Simulation summary

When a film, in (10-10) orientation, of W6Ta (around 10 Å thick, {541} surface in the parent cubic setting) is calculated with DFT (r2SCAN), the N(E) within ~0.2 eV of E_F is 0.637 states/eV per atom. When AuNiMoTi [P4mm] is calculated with r²SCAN-L, the N(E) within ~0.2 eV of E_F is 1.264 states/eV per atom and the average Fermi velocity is 1.779 10⁵ m/s. When AlYH6 [R-3m] is calculated with GAM, the N(E) within ~0.2 eV of E_F is 0.026 states/eV per atom. We ran hybrid DFT (HSE06) on Zr2CO [R-3m] (uniaxial strain ∥ [0001]: -1%) and found that its N(E) within ~0.2 eV of E_F is 0.230 states/eV per atom, its average Fermi velocity is 7.659 10⁵ m/s, its strain-induced change in total energy is 1.227 meV atom⁻¹ and its uniaxial stress (tension positive) is -2.965 GPa. We ran MS1 on the PdTi5 (1 1 0) surface [P4/mmm] (4.1 Å thick film) and found that its N(E) within ~0.2 eV of E_F is 1.101 states/eV per atom. We ran BEEF-vdW on Pt2TaMgSr [I-4m2] and found that its N(E) within ~0.2 eV of E_F is 1.040 states/eV per atom. When the RhNb3 (1 1 0) surface [Fm-3m] (4.5 Å thick film) is calculated with BEEF-vdW, the N(E) within ~0.2 eV of E_F is 0.900 states/eV per atom. When SnRhCa [P4/nmm] is calculated with HSE12s, the N(E) within ~0.2 eV of E_F is 0.449 states/eV per atom. We ran LDA (VWN)+SOC on Au2Sn [I4/mmm] and found that its N(E) within ~0.2 eV of E_F is 0.284 states/eV per atom. We ran DFT (PBEsol) on GeNi3Si2 [P4mm] and found that its N(E) within ~0.2 eV of E_F is 0.549 states/eV per atom, its c11 is 214.5 GPa, its c12 is 96.99 GPa, its c13 is 135.4 GPa, its c33 is 316.5 GPa and its c44 is -5.91 GPa. When TaHf2Se4Te2 [C2/m] is calculated with HISS (remark: doubtful), the N(E) within ~0.2 eV of E_F is 0.230 states/eV per atom. We ran TPSS on antiperovskite AlTi3C ((001) biaxial strain, ε = +1.2%) and found that its N(E) within ~0.2 eV of E_F is 0.614 states/eV per atom, its strain-induced change in total energy is 3.930 meV atom⁻¹ and its average in-plane stress (tensile positive) is 4.298 GPa.